Within PET-OMAD-S (machine-learned potential), the tin silicide SnSi$_9$ (#44) is found to have a unit cell volume of 424.1 Å³ and a number of formula units Z of 2.
the cesium chromium fluoride CsCrF$_4$ (#189) was studied in r²SCAN+U, where its unit cell volume (Z = 3) equals 310.3 Å³ and its volume per atom equals 17.24 Å³.
CaLa$_3$In$_4$ intermetallic (#107) was studied in SevenNet-0 (machine-learned potential) (remark: doubtful: it relaxed to a cell whose proportions differ from the given one's by over 8%), where its unit cell volume equals 486.6 Å³ and its number of atoms in the cell equals 16.
Within rev-vdW-DF2, InOCl (Pmmn) is found to have a unit cell volume of 119.0 Å³ and a number of atoms in the cell of 6.
PbSrZr2O6 (Amm2) was studied in SevenNet-0+D3(BJ) (machine-learned potential), where its unit cell volume equals 295.4 Å³ and its number of atoms in the cell equals 20.
Within r²SCAN+rVV10, the lithium cobalt molybdenum chloride LiCoMoCl$_6$ (#149) is found to have a unit cell volume of 190.9 Å³, a number of formula units Z of 1 and a volume per atom of 21.21 Å³.
AuSn$_2$ intermetallic (#61) was studied in r²SCAN+rVV10, where its unit cell volume (Z = 8) equals 579.8 Å³ and its volume per atom equals 24.16 Å³.
Within DFT-r2SCAN, CoAg3C6P6 (P-31m) is found to have a unit cell volume (Z = 1) of 358.1 Å³.
SiSH$_2$ (#123) was studied in rev-vdW-DF2, where its unit cell volume (Z = 1) equals 49.44 Å³.
fluorite-type CoSi$_2$ was studied in PET-OMAD-S (machine-learned potential), where its unit cell volume equals 150.0 Å³ and its number of formula units Z equals 4.
wurtzite ZnS was studied in DFT-r2SCAN, where its unit cell volume equals 78.35 Å³ and its number of atoms in the cell equals 4.
TiNb2 (P21/m) was studied in r²SCAN+rVV10, where its unit cell volume (Z = 2) equals 105.1 Å³.
Within r²SCAN+SOC, the barium gold germanide BaAuGe$_3$ (#107) is found to have a unit cell volume (10 atoms) of 226.3 Å³.
Within BLYP, Li$_3$PTe$_4$ (#31) is found to have a unit cell volume (Z = 2) of 524.2 Å³.
YScZnIn intermetallic (#216) was studied in r²SCAN+rVV10, where its unit cell volume equals 357.5 Å³ and its number of formula units Z equals 4.
Within r²SCAN+D3(BJ), Ga$_4$Te$_2$SeS (#160) is found to have a unit cell volume (hexagonal axes) of 637.9 Å³ and a number of formula units Z of 3.
Within DFT-PBEsol, the scandium molybdenum nitride ScMoN$_3$ (#63) is found to have a unit cell volume of 237.1 Å³, a number of formula units Z of 4 and a volume per atom of 11.85 Å³.
Within DFT-PBEsol, PdIn$_2$ intermetallic (#140) is found to have a unit cell volume of 240.5 Å³, a number of formula units Z of 4 and a volume per atom of 20.04 Å³.
the potassium copper hydride KCuH$_3$ (#139) was studied in PET-OMat-S (machine-learned potential), where its unit cell volume equals 243.9 Å³ and its number of atoms in the cell equals 20.
CoPt (P21/m) was studied in DFT-PBEsol, where its unit cell volume equals 51.78 Å³ and its number of formula units Z equals 2.
Within DFT (LDA), the tantalum tungsten molybdenum selenide TaWMo$_2$Se$_8$ (#8) is found to have a unit cell volume (Z = 2) of 476.7 Å³.
Within DFT-PBEsol, the titanium molybdenum aluminum carbide TiMo$_2$AlC$_2$ (#194) is found to have a unit cell volume of 142.5 Å³ and a number of atoms in the cell of 12.
Within DFT-r2SCAN, the lanthanum ruthenium silicide LaRu$_2$Si$_2$ (#139) is found to have a unit cell volume (Z = 2) of 178.8 Å³.
Fe4NiGe2 (R-3m) was studied in DFT-r2SCAN, where its unit cell volume (hexagonal axes) equals 255.8 Å³ and its number of atoms in the cell equals 21.